We ran PBEsol on a V_Bi⁰ center in Bi1 Cu3 O4 in Pm3̄n (32-atom cell) and found that its average DOS within approximately ±0.4 eV of the Fermi level is 0.531 states/eV per atom. When Be1 Te2 Zn1 in Pmn2₁ is calculated with r2SCAN+rVV10 and r2SCAN, the frequency of the most intense Raman mode is 127 cm^-1, the percentage of the total Raman spectral area in the strongest line is 37, the Raman scattering efficiency of the most intense mode is 500 ×10⁻⁹ per cm per sr, the total Raman scattering efficiency S is 1400 ×10⁻⁹ per cm per sr and the ⟨ε∞⟩ is 7.38. We ran r2SCAN+rVV10 on roubaultite (Cu₂U₃O₈(CO₃)₂(OH)₂·4H₂O) and found that its elastic constant C11 is 129 GPa, its elastic constant C12 is 30.4 GPa, its elastic constant C13 is 30.1 GPa, its elastic constant C22 is 64.5 GPa, its elastic constant C23 is 42.7 GPa and its elastic constant C33 is 71.7 GPa. We ran r2SCAN+rVV10 on Pmmm KAuO2(010) on Pm-3m SrTiO3(110) and found that its work of separation (WoS) is 0.275 J/m2, its shortest interatomic distance across the interface is 2.65 Å and its dipole potential step across the interface is -1.34 eV. We ran r2SCAN on Ca2 In4 O3 S5 in Cm and found that its ΔEf is -1.54 eV/atom. When C₆H₁₆F₂N₄O₂ in P1 is calculated with r2SCAN+rVV10, the electron density-of-states effective mass is 15 m₀, the Nc at 300 K is 1.4e+21 cm^-3, the E_CB2 − E_CB1 is 0.13 eV, the mh* is 43 m₀, the mdh* is 17 m₀ and the valence band effective density of states Nv at 300 K is 1.8e+21 cm^-3. We ran HSE06 on Li2 Mg1 O24 Sc4 Si8 in C2/m and found that its theoretical energy band gap is 6.45 eV. When C12H6O4S2 in P21/c is calculated with HSE06, the theoretical smallest valence-to-conduction band separation at the same k-point is 3.14 eV and the theoretical Eg^SOC is 3.04 eV. We ran the Bethe-Salpeter equation (on r2SCAN's bands) on Ca4 Co1 Hf5 O28 Ta1 Ti5 in P1 and found that its S1 exciton binding energy (BSE) is 1.695 eV, its energy of the first non-dark singlet exciton relative to the lowest singlet is 1173 meV and its exciton singlet–triplet splitting is 655.8 meV. When BeSiS3 in Cmc21 is calculated with HSE06+D3, the net spin moment is 0.00 μB/atom. When Ag2 Ba1 Mg3 in C2/m is calculated with r2SCAN, the Ba 5d contribution to N(EF) in states per eV per Ba atom is 0.97 and the Ag 4d contribution to N(EF) in states per eV per Ag atom is 0.030. We ran r2SCAN on Ga4 In3 Pd4 in Immm and found that its ωp is 5.64 eV, its square root of the mean-square Fermi velocity is 8.12 ×10⁵ m/s, its bulk resistivity × electron mean free path is 13.7 ×10⁻¹⁶ Ω m², its ħω_p,min is 5.20 eV, its largest principal plasma frequency is 6.04 eV and its resistivity–mean free path product along the best axis is 12.9 ×10⁻¹⁶ Ω m². We ran r2SCAN+rVV10 on In1 Se8 Ti4 in R3̄m and found that its real permittivity ε′ at 633 nm is 0.79 and its imaginary part of the relative permittivity at 633 nm is 9.5. When Au substituting for Te in paratellurite (TeO₂) (1/8 substitution) is calculated with optPBE-vdW (remark: doubtful: it includes the strain energy of another functional's geometry), the ΔE_sub is 4.07 eV. When F6 Mo1 Zn1 in P4/mmm (P4/mmm order with 33% unlike pairs) is calculated with PBEsol+DMFT, the largest local d moment surviving at long times in the paramagnet is 2.765 μ_B and the maximum instantaneous local moment of a d shell is 2.898 μ_B. When the (101) Al8 Cr4 Y1 surface in I4/mmm (terminated by half a plane of Al over Al and Cr₂Al₂ and, on the other side, terminated by half a plane of Al over YCr₂Al₂) is calculated with r2SCAN, the mean E_surf is 1.63 J/m2 and the average of the principal surface stresses (mean of both faces, tension positive) is 0.2 N/m.